Experimentally, unstrained La2O3 (P-3m1) has a band gap of 6.0 eV. When hexagonal La2O3 (uniaxial strain ε = -0.75% along [1-100]) is calculated with HSE06, the computed E_g is 5.3 eV.
When tetragonal ordered Ba0.5Sr0.5Se0.75Te0.25 (I4/mmm) (under 4 GPa pressure) is calculated with LDA, the computed E_g is 1.8 eV.
When hexagonal HoCaNaH6 (P-6) is calculated with r2SCAN (remark: 4f levels left out), the computed E_g is 3.6 eV.
When monoclinic CuF2 is calculated with r2SCAN, the computed E_g is 1.4 eV.
When weberite-type TaDy3O7 (C222_1) is calculated with HSE06 (remark: 4f levels left out), the computed E_g is 5.1 eV.
When rhombohedral Tl2PbCaSe2Br2 (R3m) is calculated with optB88-vdW, the computed E_g is 1.2 eV.
We ran r²SCAN+rVV10 on hexagonal TlICl2 (P6_3/mmc) and found that its computed E_g is 2.3 eV.
We ran HSE06 on orthorhombic AgNa3S2 (Ibam) and found that its computed E_g is 3.2 eV.
We ran PBEsol+DMFT on Fe7Pt2Ni5 (P4/mmm) and found that its computed E_g is 0.0 eV.
We ran HSE06 on the (11-20) facet of rhombohedral IrCuS2 (R-3m) (film 7.1 angstroms in thickness) and found that its computed E_g is 1.1 eV.
We ran r²SCAN+U on cubic Co3O4 and found that its computed E_g is 2.4 eV.
We ran r2SCAN on K2AgGaF6 (Fm-3m) and found that its computed E_g is 2.8 eV.
When monoclinic Ni2MgCl6 (C2/m) is calculated with HSE06, the computed E_g is 4.3 eV.
When triclinic ordered Ag2ZnSiSe1.5S2.5 (P1) is calculated with HSE06, the computed E_g is 2.6 eV.
We ran r²SCAN+rVV10 on AuI (Cmme) and found that its computed E_g is 1.3 eV.
We ran r²SCAN+U on Ca3YMn3O3(BO3)4 (Pm) and found that its computed E_g is 1.6 eV.